compound	space group	system	theory	result
BaCa2Mg	P4/mmm	(110) facet, 5.5 Å thin film	HSE	work function Φ 2.47 eV
Ga4SiGe3O14	R-3m	-	r²SCAN	average high-frequency dielectric constant 4.291; mean long-wavelength refractive index 2.071